crystal	symmetry	system	functional	remark	result
yttrium nickel germanide (YNi$_{2}$Ge$_{2}$)	I4/mmm	isolated As impurity	r2SCAN meta-GGA	it replaces Ge	dissolution enthalpy under solute-saturated conditions 0.44 eV; relaxation volume ΔV$_{rel}$ -0.7 Å³ per solute atom
stannite-type SnHgCu$_{2}$Te$_{4}$	-	isolated Pd impurity	r2SCAN+rVV10	it replaces Hg	dissolution enthalpy under solute-saturated conditions 0.97 eV; relaxation volume ΔV$_{rel}$ -17.4 Å³ per solute atom
Sr-Ir-Ga compound Sr$_{3}$Ir$_{4}$Ga$_{4}$	I-43m	isolated Mn impurity	r2SCAN meta-GGA	it replaces Ir	dissolution enthalpy under solute-saturated conditions 0.08 eV; relaxation volume ΔV$_{rel}$ 5.8 Å³ per solute atom; solute magnetic moment 3.8 μ_B
Zr3Al3C5	P63/mmc	dilute Cu solute	r2SCAN meta-GGA	it replaces Al	dissolution enthalpy under solute-saturated conditions 1.49 eV; relaxation volume ΔV$_{rel}$ -0.9 Å³ per solute atom
Cu-Sn compound Cu$_{3}$Sn	P6$_{3}$/mmc	isolated Y impurity	r2SCAN meta-GGA	it replaces Sn	dissolution enthalpy under solute-saturated conditions 1.56 eV; relaxation volume ΔV$_{rel}$ 9.3 Å³ per solute atom
scandium sulfide (Sc$_{5}$S$_{6}$)	C2/m	isolated Cu impurity	r2SCAN meta-GGA	it replaces Sc	dissolution enthalpy under solute-saturated conditions 1.15 eV; relaxation volume ΔV$_{rel}$ 4.0 Å³ per solute atom
Ti6Sn2O	P-3m1	dilute Cu solute	r2SCAN meta-GGA	it replaces Sn	dissolution enthalpy under solute-saturated conditions 0.64 eV; relaxation volume ΔV$_{rel}$ -7.6 Å³ per solute atom
D019 Mn$_{3}$Ge	-	isolated Ru impurity	r2SCAN meta-GGA	it replaces Mn	dissolution enthalpy under solute-saturated conditions -0.05 eV; relaxation volume ΔV$_{rel}$ 4.0 Å³ per solute atom; solute magnetic moment 0.1 μ_B
Hf-Ga compound Hf$_{2}$Ga	I4/mcm	isolated Cr impurity	r2SCAN meta-GGA	it replaces Ga	dissolution enthalpy under solute-saturated conditions 0.68 eV; relaxation volume ΔV$_{rel}$ 0.1 Å³ per solute atom; solute magnetic moment 2.8 μ_B
cubic Laves phase Co$_{2}$Ta	-	isolated Si impurity	r2SCAN meta-GGA	it replaces Co	dissolution enthalpy under solute-saturated conditions 0.16 eV; relaxation volume ΔV$_{rel}$ 0.5 Å³ per solute atom
CaF2-type CoSi$_{2}$	-	isolated Y impurity	r2SCAN meta-GGA	it replaces Si	dissolution enthalpy under solute-saturated conditions 3.94 eV; relaxation volume ΔV$_{rel}$ 16.6 Å³ per solute atom
TiGeSi	C2/c	dilute $\mathrm{C_{Si}}$	r2SCAN meta-GGA	-	dissolution enthalpy under solute-saturated conditions 3.89 eV